First-principles data

formula; space group; method; remark; Pugh's ductility index (B/G); longitudinal acoustic velocity [km/s]; transverse sound velocity [km/s]; mean sound velocity vm [km/s]; Debye temperature (ΘD) [K]; κL,min [W/(m·K)]
Sr₂Ba₂Sb₂S; I4/mmm, tetragonal; r2SCAN+rVV10; -; 1.67; 3.80; 2.20; 2.44; 215; 0.40
SnPtS₄; C2/m, monoclinic; r2SCAN+rVV10; -; 1.54; 3.80; 2.24; 2.48; 268; 0.61
Al₃ZnTi₅; P6₃/mcm, hexagonal; r2SCAN meta-GGA; metallic, and in good metals electrons carry most of the heat; 1.38; 7.22; 4.38; 4.84; 570; 1.4
SnSc₃S₆; R-3, rhombohedral; r2SCAN meta-GGA; -; 2.43; 5.81; 2.99; 3.35; 354; 0.83
Zn₄MgBa₂Si₃; P-4m2, tetragonal; r2SCAN meta-GGA; metallic, and in good metals electrons carry most of the heat; 1.45; 4.73; 2.84; 3.14; 337; 0.75
HgCs₄As₂; R-3m, rhombohedral; r2SCAN+rVV10; -; 2.53; 2.19; 1.11; 1.25; 103; 0.19
Pt₆SrB₄; P-3m1, trigonal; r2SCAN meta-GGA; metallic, and in good metals electrons carry most of the heat; 6.06; 4.20; 1.54; 1.75; 208; 0.65
MgLa₆Ca; C2/m, monoclinic; r2SCAN meta-GGA; metallic, and in good metals electrons carry most of the heat; 1.53; 2.76; 1.63; 1.81; 162; 0.31
Ga₈FeEr₂; P4/mmm, tetragonal; r2SCAN meta-GGA; metallic, and in good metals electrons carry most of the heat; 1.55; 4.32; 2.54; 2.82; 323; 0.77
MnCa₅O₆; C2/m, monoclinic; r2SCAN+U; -; 1.60; 7.82; 4.56; 5.06; 636; 1.7
Rh₃Zr₂Sc₂; R-3m, rhombohedral; r2SCAN meta-GGA; metallic, and in good metals electrons carry most of the heat; 2.51; 5.22; 2.66; 2.98; 332; 0.82
Na3NiF6; P21/c; r2SCAN+U; -; 2.01; 5.22; 2.85; 3.18; 413; 1.2
Sm3InS6; Pnnm; r2SCAN meta-GGA; -; 2.06; 4.94; 2.68; 2.99; 316; 0.72
ZnFe₃V₂; P4/mmm, tetragonal; r2SCAN meta-GGA; metallic, and in good metals electrons carry most of the heat; 1.55; 5.72; 3.37; 3.73; 479; 1.3
ZnCuNiV; P4mm, tetragonal; r2SCAN meta-GGA; metallic, and in good metals electrons carry most of the heat; 2.34; 5.51; 2.87; 3.21; 417; 1.2
BiHgAs; Cmcm, orthorhombic; r2SCAN+rVV10; metallic, and in good metals electrons carry most of the heat; 2.87; 2.48; 1.21; 1.36; 136; 0.31